First-principles data

aluminum molybdenum oxide Al2MoO6 in P42/mnm, No. 136 by r2SCANh -> E_form -2.71 eV atom⁻¹
Mn-Ir-Co-Ga compound Mn2IrCo3Ga2 in P-4m2, No. 115 by DFT-PBEsol -> E_form -0.24 eV atom⁻¹
lithium nickel manganese oxide Li5Ni3Mn2O10 in P-1, No. 2 by r2SCAN+U -> E_form -1.85 eV atom⁻¹
Li3Fe13Co32Sn14P2 in P-4m2, No. 115 by DFT-r2SCAN -> E_form -0.09 eV atom⁻¹
Ba10AsP5 in Amm2 by DFT-PBEsol -> E_form -0.95 eV atom⁻¹
AlBr3 (aluminum bromide) in P21/c, No. 14 by HSE06+D3 -> E_form -1.18 eV atom⁻¹ [lab value: formation enthalpy -121.95 kcal/mol, or -1.3221 eV/atom]
Ta-Co-Pt-Al compound TaCoPtAl in F-43m, No. 216 by r2SCAN-L -> E_form -0.50 eV atom⁻¹
barium gold germanide BaAu6Ge2 in P4/mmm, No. 123 by DFT-r2SCAN -> E_form -0.29 eV atom⁻¹